DFT results

Within r2SCAN, ScAu5Zn4 (P4/mmm) is found to have a nearest-neighbour Au–Zn distance of 2.73 Å and a nearest-neighbour Sc–Au distance of 2.90 Å.
InSbSe4 (P2/m) was studied in HSE06, where its optical permittivity ε_opt equals 11.3, its refractive index n equals 3.36, its birefringence equals 0.214, its below-gap reflectance equals 0.293 and its electronic polarizability equals 28.8 Å³ per formula unit.
Within r2SCAN, Nb6ZnIn (Cmmm) is found to have a volume-specific absorption cross-section σ_abs/V of a small sphere in H₂O (400–700 nm) of 11 μm²/μm³ and a volume-specific absorption cross-section σ_abs/V of a small sphere in H₂O (700–1350 nm) of 3.5 μm²/μm³.
a Ta5Mo2(101) slab (I4/mmm) (film 9.6 angstroms in thickness) was studied in HSEsol, where its calculated bandgap energy equals 0.00 eV.
Within r²SCAN+rVV10, a TiVCoAl(110) slab (F-43m) (film 8.4 angstroms in thickness) (remark: doubtful) is found to have a net spin moment of 0.75 Bohr magnetons per atom.
B2 TiCo (Pm-3m) was studied in PBEsol+DMFT, where its largest lasting magnetic moment of any d shell in the paramagnetic regime equals 0.479 μB, its maximum instantaneous local moment of a d shell equals 1.625 μB and its quasiparticle mass enhancement 1/Z equals 1.691.
Within r2SCAN, Pd6AuTe (Fm-3m) is found to have a n(Te 5p) per atom summed over filled states of 3.7 and a centre of gravity of the occupied Te 5p states with respect to the Fermi energy of -5.71 eV.
Within PBEsol, Ti4WIr3 (Im-3m) is found to have an enthalpy of formation of -0.72 eV/atom.
Within r²SCAN+U, CaEu(OH)2Cl2 (P3m1) is found to have a mean combined spin moment of each Eu atom and the polarization it induces of 6.99 μB.
Within r²SCAN+rVV10, Fr2CaCl4 (I4/mmm) is found to have a basal-plane hole effective mass of 7.6 m₀ and a mh* along c of 4.2 m₀.
Y5Co2Pt (I4/mcm) was studied in r2SCAN, where its n(Y 4d) per atom summed over filled states equals 2.1, its centre of gravity of the occupied Y 4d states with respect to the Fermi energy equals -1.80 eV, its n(Co 3d) per atom summed over filled states equals 7.9, its centre of gravity of the occupied Co 3d states with respect to the Fermi energy equals -1.88 eV, its n(Pt 5d) per atom summed over filled states equals 9.0 and its centre of gravity of the occupied Pt 5d states with respect to the Fermi energy equals -3.57 eV.
Within r²SCAN+rVV10, Cs2NbCl4F2 (I4/mmm) is found to have an E_above_hull of 0.0 meV atom⁻¹, a cohesive energy (E_coh) of 4.20 eV/atom and a mass per unit volume of 3.50 g/cm3.
a SrZnAsF(102) slab (P4/nmm) (ZnF-terminated, with As beneath) was studied in r2SCAN, where its occupied surface-state energy relative to the VBM equals 0.19 eV and its direction-averaged surface stress (tensile positive) equals 0.9 N/m.
Fe5AlGeSi3 (R3m) was studied in r2SCAN, where its mass per unit volume equals 7.26 g/cm3, its E_compound − E_competing phases equals 94 meV atom⁻¹, its cohesive energy (E_coh) equals 4.64 eV/atom and its total density of states (TDOS) at EF equals 0.17 per eV per atom.
Within r2SCAN, KNaPtP2 (Cmcm) is found to have a shear modulus of 16.1 GPa, a Young's modulus E of 41.4 GPa, a Poisson ratio of 0.29, a mass per unit volume of 4.61 g/cm3, a B of 30.5 GPa and an elastic anisotropy index Aᵁ of 1.6.
a Ca4InO(010) slab (Cmcm) was studied in RPBE, where its DFT-RPBE adsorption energy Ead of molecularly adsorbed N2 equals -0.67 eV.
Within r²SCAN+U, Mn2MoO6 (P42/mnm) is found to have a mass per unit volume of 5.21 g/cm3.
Within r2SCAN, Li3Sc(BO3)2 (P21/c) is found to have an elastic constant C44 of 53.7 GPa, an elastic constant C55 of 62.9 GPa, an elastic constant C66 of 34.1 GPa, an elastic constant C15 of -0.2 GPa, an elastic constant C25 of 2.4 GPa and an elastic constant C35 of -7.6 GPa.
Within HSE06, a zinc self-interstitial (Zn_{i}) in 2H-ZnS (remark: further charges may be stable) is found to have an ε(2+/+) − Ev of 1.99 eV, an Ec − ε(2+/+) of 1.44 eV, an ε(+/0) − Ev of 2.48 eV and an Ec − ε(+/0) of 0.95 eV.
CaSn3 (Pm-3m) was studied in PBEsol + spin-orbit coupling, where its electron–phonon coupling constant λ equals 0.43, its proportion of the total e-ph coupling strength λ carried by the three lowest-lying branches equals 32 %, its superconducting transition temperature equals 0.27 K, its Tc (anisotropic) equals 0.27 K, its Tc^McMillan equals 0.32 K and its Allen-Dynes superconducting critical temperature equals 0.32 K.
BaAl2Si3O4N4 (Cmc21) was studied in r2SCAN, where its enthalpy of formation equals -2.31 eV/atom.
Ca7IrN6 (Ibam) was studied in r2SCAN, where its averaged Ca self-IFC equals 124 N/m, its averaged Ir self-IFC equals 329 N/m and its averaged N self-IFC equals 145 N/m.
Within r2SCAN, a-Si0.86Sr0.09Al0.05O1.89 (remark: a learned potential made the glass) is found to have a calculated gap with tail states of 4.667 eV.
MgGaAlO4 (P4_122) was studied in HSE06, where its calculated Eg (direct) equals 5.94 eV and its calculated SOC-corrected band gap equals 5.90 eV.